{"compound": "Cs3As", "space_group": "P63cm", "method": "B3LYP", "cell volume [Å³]": 1278, "number of atoms in the cell": 24}
{"compound": "PtNiGeSi", "space_group": "Pm, monoclinic", "method": "DFT-PBEsol", "volume of the conventional unit cell (8 atoms) [Å³]": 111.6}
{"compound": "gallium phosphide", "method": "PBEsol+D3", "volume of the unit cell (8 atoms) [Å³]": 162.4, "volume per atom [Å³]": 20.30}
{"compound": "LaBiO₂I₂", "space_group": "P4mm, tetragonal", "method": "DFT-PBEsol", "unit-cell volume (Z = 1) [Å³]": 151.1}
{"compound": "SnNi₂S₃", "space_group": "P3̄m1, trigonal", "method": "GAM", "remark": "doubtful: it relaxed to a cell whose proportions differ from the given one's by over 8%", "unit cell volume (Z = 2) [Å³]": 246.4, "volume per atom [Å³]": 20.54}
{"compound": "Ga₃AlP₂As₂", "space_group": "Pm, monoclinic", "method": "GFN1-xTB (tight binding)", "cell volume V [Å³]": 181.7, "number of formula units Z": 1, "volume per atom [Å³]": 22.71}
{"compound": "NbWS₄", "space_group": "P2/m, monoclinic", "method": "HSE06+D3(BJ)", "unit cell volume (Z = 1) [Å³]": 102.1}
{"compound": "RaBa₃Ta₂O₉", "space_group": "P321, trigonal", "method": "DFT-PBEsol", "volume of the unit cell (15 atoms) [Å³]": 254.5, "volume per atom [Å³]": 16.97}
{"compound": "In₂GeTe", "space_group": "I4̄2d, tetragonal", "method": "PET-OMat-S+D3(BJ) (machine-learned potential)", "conventional cell volume (16 atoms) [Å³]": 526.0}
{"compound": "Re₅Os₃Pd₄", "space_group": "P3m1, trigonal", "method": "DFT (r2SCAN)", "volume of the unit cell (Z = 1) [Å³]": 174.5}
{"compound": "BeO", "space_group": "F-43m", "method": "DFT (r2SCAN)", "volume of the unit cell [Å³]": 55.80, "number of formula units Z": 4}
{"compound": "LaCo₄Al₃", "space_group": "R3̄m, rhombohedral", "method": "hybrid DFT (HSE06)", "volume of the conventional unit cell (hexagonal axes, 24 atoms) [Å³]": 339.8, "volume per atom [Å³]": 14.16}
{"compound": "HfSnO₄", "space_group": "P3̄m1, trigonal", "method": "DFT-PBE", "volume of the unit cell [Å³]": 359.6, "number of formula units Z": 2}
{"compound": "ordered In₀.₅Al₀.₅N", "space_group": "I4̄2d, tetragonal", "method": "MACE-MPA-0+D3(BJ) (machine-learned potential)", "conventional cell volume [Å³]": 202.1, "number of atoms in the cell": 16}
{"compound": "YMoC", "space_group": "C2/m", "method": "DFT (r2SCAN)", "unit cell volume (12 atoms) [Å³]": 194.0, "volume per atom [Å³]": 16.17}
{"compound": "ordered ZrSe₀.₅S₀.₅", "space_group": "Aem2, orthorhombic", "method": "DFT-PBEsol", "unit cell volume [Å³]": 591.3, "number of atoms in the cell": 32}